Simulation summary

| crystal | symmetry | system | theory | remark | result |
|---|---|---|---|---|---|
| Cu₂At₃ | Imm2 | - | r2SCAN+rVV10 | - | R at λ = 450 nm 15 %; R at λ = 550 nm 9 %; R at λ = 633 nm 8 %; R at λ = 650 nm 8 % |
| Cs₂ThBr₆ | P3̄m1 | - | r2SCAN+rVV10 | - | 5p orbital population per Cs atom (occupied states) 6.0; barycentre of the filled part of the Cs 5p band referenced to the valence band edge Ev -6.52 eV; 6d orbital population per Th atom (occupied states) 2.2; 5f orbital population per Th atom (occupied states) 0.6; barycentre of the filled part of the Th 5f band referenced to the valence band edge Ev -0.75 eV; 4p orbital population per Br atom (occupied states) 5.5 |
| Cu₂B₂Se₃S | C2 | - | r2SCAN meta-GGA | - | calculated lowest direct bandgap 1.66 eV |
| Sr2MnWO6 | C2/m | - | r2SCAN+U | - | formation energy from the elements -2.78 eV per atom |
| Ba₃Ir₂Ga₃ | Cmcm | - | r2SCAN meta-GGA | - | free-carrier plasma energy without interband screening 2.38 eV; minimum Drude plasma frequency over polarization directions 1.49 eV; lowest-energy plasmon 10.84 eV; −ε1/ε2 at 633 nm 0.08; percentage of solar radiation absorbed by an opaque slab 46 %; T_vis of a 10 nm film 30 % |
| PtAg3 | Pm-3m | (100) surface, ending in 2 Ag over PtAg | r2SCAN meta-GGA | - | work function φ 4.33 eV |
| MgPdAuZn | Pmmm | - | r2SCAN meta-GGA | - | EFG Vzz (Mg) -0.50 ×10²¹ V/m²; EFG asymmetry parameter η at the Mg site 0.51; Mg quadrupolar coupling constant CQ (absolute value) 2.38 MHz; highest nuclear quadrupole resonance frequency of magnesium 0.683 MHz; EFG Vzz (Pd) 2.67 ×10²¹ V/m²; EFG asymmetry parameter η at the Pd site 0.99 |
| VTiCN | R3m | at 7.5 GPa | HSE06 hybrid DFT | - | calculated energy gap 0.00 eV |
| SrBi₂O₆ | P3̄1m | point defect Ru_Bi, dopant: Ru, 25% | DFT (PBEsol) | - | M_tot per cell 1 μ_B; largest atomic spin magnetic moment 0.610 μ_B |
| MnGe₂ | I4/mcm | - | r2SCAN meta-GGA | - | color coordinate L* 79; colour parameter a* 1; color parameter b* -3; CIELAB chroma C* 3 |
| Cs₃SrMg₂H₉ | P3̄m1 | - | r2SCAN meta-GGA | - | EFG Vzz (Sr) -0.77 ×10²¹ V/m²; EFG asymmetry parameter η at the Sr site 0.00; Sr quadrupolar coupling constant CQ (absolute value) 5.69 MHz; highest nuclear quadrupole resonance frequency of strontium 0.948 MHz; EFG Vzz (Mg) 0.14 ×10²¹ V/m²; EFG asymmetry parameter η at the Mg site 0.00 |
| HgZnSe₂ | I4̄2d | point defect Zn_Hg, at the chemical potential limit most favorable to the defect | r2SCAN+rVV10 with HSE06 band edges | - | formation energy (charge 0, Fermi level at VBM) 0.02 eV |
| HfZrO₄ | Pc | Mg_Hf–La_Zr, ordered arrangement of the alloy atoms | HSE06 hybrid DFT | - | association energy (energy released on pairing) for La_Zr (q = -1) + Mg_Hf (q = -2) ⇌ (La_Zr–Mg_Hf) (q = -3) -0.19 eV |
| TiTa3Mo4 | P4/mmm | - | r2SCAN meta-GGA | - | EFG Vzz (Ti) 0.19 ×10²¹ V/m²; EFG asymmetry parameter η at the Ti site 0.00; Ti quadrupolar coupling constant CQ (absolute value) 1.11 MHz; highest nuclear quadrupole resonance frequency of titanium 0.237 MHz; EFG Vzz (Mo) -1.25 ×10²¹ V/m²; EFG asymmetry parameter η at the Mo site 0.85 |
| AlNbO₄ | Pbcn | - | r2SCAN meta-GGA | - | elastic constant C11 388 GPa; elastic constant C12 176 GPa; elastic constant C13 181 GPa; elastic constant C22 413 GPa; elastic constant C23 164 GPa; elastic constant C33 400 GPa |
| Na₅Pr₄Si₄O₁₆F | I4̄ | point defect S_F, at the chemical potential limit most favorable to the defect | r2SCAN with HSE06 band edges | further charges may be stable | E_form (EF at midgap) 1.60 eV |
| Hf₂Zr₃In | Pmc2₁ | - | r2SCAN meta-GGA | - | bulk resistivity times mean free path along the axis where the product is largest 29.9 ×10⁻¹⁶ Ω m² |
| NdPuN₂I | P2₁/m | - | r2SCAN meta-GGA | 4f levels left out | E_above_hull 0.0 meV per atom; density ρ 7.56 g/cm^3; total mag. moment w/o 4f contribution 0.00 μB per formula unit |
| cubic diamond (C) | - | O_C–O_C | HSE06 hybrid DFT | - | association energy (energy released on pairing) for O_C (q = +1) + O_C (q = +1) ⇌ (O_C–O_C) (q = +2) 4.49 eV; association energy (energy released on pairing) for O_C (q = 0) + O_C (q = +1) ⇌ (O_C–O_C) (q = +1) 4.99 eV; association energy (energy released on pairing) for O_C (q = 0) + O_C (q = 0) ⇌ (O_C–O_C) (q = 0) 4.90 eV; association energy (energy released on pairing) for O_C (q = -1) + O_C (q = 0) ⇌ (O_C–O_C) (q = -1) 4.84 eV; association energy (energy released on pairing) for O_C (q = -1) + O_C (q = -1) ⇌ (O_C–O_C) (q = -2) 4.04 eV |
| Hf₆Rh₅Ir | Immm | - | r2SCAN meta-GGA | - | position of the reflectivity dip 510 nm; reflectivity at the dip 30 % |
| Bi₇Ta₃O₁₈ | C2/m | electron carriers | r2SCAN+SOC | - | Seebeck coefficient α for a doping density of 1e+18/cm³ at 300 K -606 μV K⁻¹; Seebeck coefficient α for a doping density of 1e+19/cm³ at 300 K -408 μV K⁻¹; Seebeck coefficient α for a doping density of 1e+20/cm³ at 300 K -216 μV K⁻¹; Seebeck coefficient α for a doping density of 1e+21/cm³ at 300 K -42 μV K⁻¹ |
| NaBa3TaO6 | R-3c | Ta vacancy | r2SCAN with HSE06 band edges | further charges may be stable | luminescence band width at 300 K for capture of an electron by the defect with charge -4 0.50 eV |
| Mg₆In₅Sb | P2/m | - | r2SCAN meta-GGA | - | imaginary dielectric function ε2 (interband only) at 3 eV 10; imaginary dielectric function ε2 (interband only) at 5 eV 1.7 |
| Ba3Mn2O6 | I4/mmm | at 300 K | r2SCAN+U | - | size of cubic forces relative to harmonic forces in per cent for classical thermal motion 18; four-phonon percentage of the total scattering rate of heat-carrying phonons 5; wave-like tunneling share of κL in percent 10 |
| BaGeF₄ | P4/nmm | - | r2SCAN+rVV10 | - | exfoliation energy per unit area 18.9 meV/Å²; E_exfoliation 28 meV per atom; monolayer E_vac − E_VBM 6.33 eV; electron affinity EEA of the free-standing monolayer 1.10 eV |
| Mg₂SnS₄ | Pnma | point defect Hᵢ | r2SCAN with HSE06 band edges | - | number of singly occupied orbitals in the +1 charge state 0.00; number of singly occupied orbitals in the 0 charge state 1; number of singly occupied orbitals in the -1 charge state 0.00 |
| Mg₄ZnSe₅ | R3m | point defect Seᵢ, at the chemical potential limit most favorable to the defect | r2SCAN+rVV10 with HSE06 band edges | further charges may be stable | E_form (EF at midgap) 1.62 eV |
| Sr₂SnF₈ | Cm | - | r2SCAN meta-GGA | - | EFG Vzz (Sr) -6.90 ×10²¹ V/m²; EFG asymmetry parameter η at the Sr site 0.39; Sr quadrupolar coupling constant CQ (absolute value) 50.9 MHz; highest nuclear quadrupole resonance frequency of strontium 8.37 MHz; EFG Vzz (Sn) 12.7 ×10²¹ V/m²; EFG asymmetry parameter η at the Sn site 0.10 |
| HgZnSeTe(112̄0) | P3m1 | 8.6 Å thick | HSE06 hybrid DFT | - | calculated lowest direct bandgap 1.806 eV |
| BaSr₂As₂ | P3̄m1 | at T = 300 K | r2SCAN+rVV10 | - | size of cubic forces relative to harmonic forces in per cent for classical thermal motion 19; four-phonon percentage of the total scattering rate of heat-carrying phonons 8; wave-like tunneling share of κL in percent 5 |
| Ca₁₀(O₂)(PO₄)₆ | P3̄ | neutral point defect V_Ca, 2d site at (1/3, 2/3, 0.52), Ca-rich limit | r2SCAN meta-GGA | - | unrelaxed defect formation energy 10.03 eV |
| CsRh₅S₈ | C2/m | - | r2SCAN meta-GGA | - | volume per atom 19.1 Å³/atom |